{"compound": "tetragonal LaCu2SiAs", "space_group": "#107", "method": "PBEsol", "cell volume V (10 atoms) [Å³]": 171.4}
{"compound": "orthorhombic magnesium silicon nitride", "space_group": "#33", "method": "PET-OMat-S (machine-learned potential)", "cell volume [Å³]": 173.7, "number of formula units Z": 4, "volume per atom [Å³]": 10.85}
{"compound": "HgTiO3", "space_group": "R-3c", "method": "HSE06", "conventional cell volume (hexagonal axes, Z = 6) [Å³]": 339.0}
{"compound": "hexagonal NdCo4C", "space_group": "#191", "method": "PBE", "unit cell volume [Å³]": 149.8, "number of formula units Z": 2}
{"compound": "Nb2CoIrNi8", "space_group": "P-4m2", "method": "PBEsol", "volume of the unit cell [Å³]": 140.4, "number of atoms in the cell": 12, "volume per atom [Å³]": 11.70}
{"compound": "Sc2ZrO", "space_group": "P63/mmc", "method": "MACE-MPA-0 (machine-learned potential)", "unit cell volume [Å³]": 139.9, "number of atoms in the cell": 8}
{"compound": "tetragonal BaCdGa2Al", "space_group": "#119", "method": "optPBE-vdW", "unit cell volume [Å³]": 245.5, "number of atoms in the cell": 10, "volume per atom [Å³]": 24.55}
{"compound": "tetragonal Lu7ZrFe8C8", "space_group": "#115", "method": "r2SCAN", "unit cell volume (Z = 1) [Å³]": 351.6}